DFT results

With vdW-DF-C09, we obtain for Pb5SnZnSe7 in R3m a conventional cell volume (hexagonal axes, 42 atoms) of 1140 Å³. With LDA, we obtain for the Au-Bi compound AuBi₄ in Ccce, no. 68 a unit cell volume (Z = 4) of 574.4 Å³. Calculations on Ca12Sb3(BO3)4As in P63/mmc with r2SCAN yield a cell volume V (Z = 2) of 1146 Å³ and a volume per atom of 17.90 Å³. Calculations on Ca₃BaS (calcium barium sulfide) in Pm3̄m, no. 221 with AM05 yield a unit cell volume of 179.6 Å³ and a number of formula units Z of 1. With r2SCAN, we obtain for In₃BO₃ in P6₃/m, no. 176 a cell volume V of 226.8 Å³, a number of formula units Z of 2 and a volume per atom of 16.20 Å³. Calculations on Rb₂KZrOF₅ in I4mm, no. 107 with r2SCAN yield a unit cell volume (Z = 2) of 383.3 Å³. Calculations on Rb3Sc2AlSb3H3 in R3 with GAM yield a unit cell volume (hexagonal axes) of 1141 Å³, a number of atoms in the cell of 36 and a volume per atom of 31.70 Å³. With r2SCAN, we obtain for LiZrRhSn in F-43m a unit cell volume of 267.4 Å³, a number of formula units Z of 4 and a volume per atom of 16.71 Å³. Calculations on Cs2NaLiTeSe in I212121 with PET-OMat-S (machine-learned potential) yield a volume of the unit cell of 864.2 Å³, a number of formula units Z of 4 and a volume per atom of 36.01 Å³. Calculations on AlCrO₃ (aluminum chromium oxide) in P2₁/m, no. 11 with r2SCAN yield a cell volume (Z = 2) of 106.6 Å³ and a volume per atom of 10.66 Å³. Calculations on the Ta-W compound Ta₃W₅ in R32, no. 155 with EAM (force field) yield a unit cell volume (hexagonal axes) of 415.9 Å³, a number of atoms in the cell of 24 and a volume per atom of 17.33 Å³. With PBEsol, we obtain for Mn₃CuN (manganese copper nitride) in P4̄m2, no. 115 a cell volume V (5 atoms) of 52.59 Å³. Calculations on ZnRuN2 in I-42d with r2SCAN yield a cell volume V of 189.8 Å³ and a number of formula units Z of 4. Calculations on La5TeS4 in Immm with r2SCAN+rVV10 yield a cell volume of 538.8 Å³ and a number of formula units Z of 2. With PBEsol, we obtain for AuVO3 in Cm a unit cell volume of 157.9 Å³ and a number of atoms in the cell of 10. With PBEsol, we obtain for the Os-In compound OsIn₂ in Fddd, no. 70 a cell volume V of 430.2 Å³ and a number of atoms in the cell of 24.